First-principles data

Ca2AuIn (space group P4/mmm) by r2SCAN → lowest optical phonon frequency at Γ (imaginary shown as negative) 67.08 1/cm
Ba2MgO2I2 (space group I4/mmm) by PBEsol → lowest optical phonon frequency at Γ (imaginary shown as negative) 51.72 1/cm, ε_∞ (isotropic average) 4.404, orientationally averaged refractive index in the long-wavelength limit 2.098, Δn (n_e − n_o) 0.024
NiAs-type ScTe by LDA → lowest optical phonon frequency at Γ (imaginary shown as negative) 124.9 1/cm
NaCl-type SrO, +1% [110] uniaxial strain by PBEsol → lowest optical phonon frequency at Γ (imaginary shown as negative) 196.1 1/cm
W2IrPt (space group P4/mmm) by r2SCAN → lowest optical phonon frequency at Γ (imaginary shown as negative) 89.35 1/cm, phonon-limited in-plane resistivity ρ_ab at 300 K 10.33 μΩ·cm, 300 K lattice-scattering resistivity along c 20.58 μΩ·cm, dimensionless electron–phonon coupling λ_el-ph 0.426, mean free path of electrons at 300 K 10.71 nm
YScO3 (space group P63/mmc) by PBEsol → lowest optical phonon frequency at Γ (imaginary shown as negative) 89.64 1/cm, ε_∞ (isotropic average) 4.304, orientationally averaged refractive index in the long-wavelength limit 2.075, Δn (n_e − n_o) 0.021
Sc2TiZn3 (space group Cmmm) by MACE-MPA-0 (machine-learned potential) → lowest optical phonon frequency at Γ (imaginary shown as negative) 45.47 1/cm
NiAl4Si (space group P4/mmm), on the lattice of PtAl4Si by PBEsol → lowest optical phonon frequency at Γ (imaginary shown as negative) 146.3 1/cm
Si2SnGe (space group Cc), -1% [001] uniaxial strain by r2SCAN → lowest optical phonon frequency at Γ (imaginary shown as negative) 78.80 1/cm
A15 Mo3Al by PBEsol → lowest optical phonon frequency at Γ (imaginary shown as negative) 161.4 1/cm
NbRu3Si4 (space group R3) by r2SCAN → lowest optical phonon frequency at Γ (imaginary shown as negative) 148.9 1/cm
hexagonal diamond Si (space group P63/mmc), uniaxial [0001] strain of +1%, laterally clamped by HSE12 → lowest optical phonon frequency at Γ (imaginary shown as negative) 116.1 1/cm
chalcopyrite CuGaSe2 (space group I-42d), +1.5% biaxial strain in the (110) plane by PBEsol → lowest optical phonon frequency at Γ (imaginary shown as negative) 65.04 1/cm
LiScIrAs (space group F-43m) by MACE-MPA-0 (machine-learned potential) → lowest optical phonon frequency at Γ (imaginary shown as negative) 116.2 1/cm
Zr3TiO8 (space group P-43m), (001) plane strained biaxially by +0.8% by r2SCAN → lowest optical phonon frequency at Γ (imaginary shown as negative) 130.6 1/cm, ε_∞ (isotropic average) 5.327, orientationally averaged refractive index in the long-wavelength limit 2.308, Δn (n_e − n_o) 0.003
Ge4Si7C (space group P3m1) by PET-MAD-S 1.6 (machine-learned potential) → lowest optical phonon frequency at Γ (imaginary shown as negative) 56.99 1/cm
CdHgSi2P4 (space group I-4) by PET-OMat-S (machine-learned potential) → lowest optical phonon frequency at Γ (imaginary shown as negative) 55.06 1/cm
Ta3W2Nb (space group P4/mmm) by SevenNet-l3i5 (machine-learned potential) → lowest optical phonon frequency at Γ (imaginary shown as negative) 60.17 1/cm
VGaF6 (space group R-3), (0001) plane strained biaxially by +2.25% by SevenNet-l3i5 (machine-learned potential) → lowest optical phonon frequency at Γ (imaginary shown as negative) 23.08 1/cm
Sn4PbSe5 (space group I4/m), external pressure of 8 GPa by SOGGA → lowest optical phonon frequency at Γ (imaginary shown as negative) 37.79 1/cm
Cu2CdGeSSe3 (space group Cm), external pressure of 3 GPa by r2SCAN → lowest optical phonon frequency at Γ (imaginary shown as negative) 43.93 1/cm
Mg2CdHgS2Se2 (space group Pmm2) by r2SCAN+D3(BJ) → lowest optical phonon frequency at Γ (imaginary shown as negative) 29.47 1/cm, ε_∞ (isotropic average) 5.448, orientationally averaged refractive index in the long-wavelength limit 2.334
Sc5Al3 (space group I4/mmm) by PET-OMat-S (machine-learned potential) → lowest optical phonon frequency at Γ (imaginary shown as negative) 143.6 1/cm
Hf2ZrCN2 (space group P3m1), +1.5% uniaxial strain along [11-20] by SevenNet-l3i5 (machine-learned potential) → lowest optical phonon frequency at Γ (imaginary shown as negative) 84.43 1/cm
Mg2SeTe (space group P3m1) by r2SCAN → lowest optical phonon frequency at Γ (imaginary shown as negative) 51.10 1/cm, lattice thermal conductivity (κ_xx + κ_yy + κ_zz)/3 at 300 K 12.65 W/m·K, phonon thermal conductivity κ_ph in the plane normal to c at 300 K 13.44 W/m·K, c-axis lattice thermal conductivity at 300 K 11.07 W/m·K, lattice thermal conductivity (κ_xx + κ_yy + κ_zz)/3 at 300 K with one isotope per element 13.39 W/m·K
K2MgPbTe4 (space group I-42m) by HSE06 → lowest optical phonon frequency at Γ (imaginary shown as negative) 44.70 1/cm
Cu2ZnSiSe2Te2 (space group Fmm2), -1% uniaxial strain along [001] by PBEsol → lowest optical phonon frequency at Γ (imaginary shown as negative) 50.17 1/cm
chalcopyrite MgGeP2 by r2SCAN → lowest optical phonon frequency at Γ (imaginary shown as negative) 114.8 1/cm
MoP (space group P-6m2), (11-20) plane strained biaxially by +2% by r2SCAN → lowest optical phonon frequency at Γ (imaginary shown as negative) 374.2 1/cm, dimensionless electron–phonon coupling λ_el-ph 0.302, mean free path of electrons at 300 K 9.566 nm
LaInSeS (space group Pm) by HSE06 → lowest optical phonon frequency at Γ (imaginary shown as negative) 57.49 1/cm
NbSnS2Se2 (space group P-6m2), external pressure of 1.5 GPa by LDA → lowest optical phonon frequency at Γ (imaginary shown as negative) 45.31 1/cm
double perovskite Ba2ScNbO6 (space group Fm-3m) by r2SCAN → lowest optical phonon frequency at Γ (imaginary shown as negative) 109.8 1/cm, ε_∞ (isotropic average) 4.757, orientationally averaged refractive index in the long-wavelength limit 2.181, Δn (n_e − n_o) 0.000